We ran r2SCAN on cubic ScZrPdPt in F-43m and found that its nearest neighbours (Sc–Pd) is 2.87 Å, its nearest neighbours (Sc–Pt) is 2.87 Å and its nearest neighbours (Zr–Pd) is 2.87 Å. We ran r2SCAN on monoclinic Li2MnInS4 in P2/m and found that its electrons per atom (filled shells, Mn 3d) is 5.2, its band centre from the Fermi level (filled shells, Mn 3d) is -3.44 eV, its electrons per atom (filled shells, In 5s) is 0.9, its band centre from the Fermi level (filled shells, In 5s) is -6.98 eV, its electrons per atom (filled shells, In 5p) is 1.6 and its electrons per atom (filled shells, S 3p) is 4.9. We ran HSE06 on monoclinic La5O4F7 in C2 and found that its calculated least direct gap is 6.47 eV and its calculated band gap with spin-orbit coupling is 6.45 eV. When rhombohedral LaMoN3 in R3c is calculated with a fit to the RPA's screening (on r2SCAN's bands), the inverse range of the screening is 1.45 Å⁻¹. We ran r2SCAN on tetragonal TiPtHg in P4/nmm (+1.2% shear strain between [100] and [001]) and found that its density of states within about 0.2 eV of the Fermi level is 0.792 states/eV per atom, its energy relative to the unstrained cell is 0.253 meV/atom and its shear stress is 0.395 GPa. We ran PET-OMAD-S (machine-learned potential) on WC-type molybdenum monocarbide (+1.5% biaxial strain in the (0001) plane) and found that its energy relative to the unstrained cell is 8.896 meV/atom and its mean in-plane stress, positive in tension is 9.174 GPa. When ScTaIr2Sb2 in Pmn21 is calculated with r2SCAN+SOC (remark: The undoped crystal's own electrons and holes change the coefficient by 10 μV/K or more up to 10¹⁹ per cm³ at 900 K, and the second set's often at heavier doping and lower temperature too. Those values hang on the gap, and on giving electrons and holes the same relaxation time. HSE06 gives these bands a gap of 1.12 eV), the undoped Seebeck coefficient with scattering by density of states (600 K) is -231 μV/K and the undoped Seebeck coefficient with scattering by density of states (900 K) is -141 μV/K. We ran r2SCAN+SOC on mobile holes (h⁺) in monoclinic BaCuGaF6 in C2 (remark: The holes are so heavy that they may hop rather than move in bands, which the calculation assumes) and found that its highest power factor over relaxation time (300 K) is 5.4 ×10¹⁰ W/(m K² s), its highest power factor over relaxation time (600 K) is 3.9 ×10¹⁰ W/(m K² s) and its highest power factor over relaxation time (900 K) is 2.9 ×10¹⁰ W/(m K² s).